EuNpO4 [R-3m], 237Np Mössbauer spectrum | r2SCAN meta-GGA | isomer shift against NpAl2 (Np): -32 mm/s
KRhNp2S4 [Cmcm], 237Np Mössbauer spectrum | r2SCAN meta-GGA | isomer shift against NpAl2 (Np): 16 mm/s
CsCuNpSe3 [Cmcm], 237Np Mössbauer spectrum | r2SCAN+rVV10 | isomer shift against NpAl2 (Np): 3 mm/s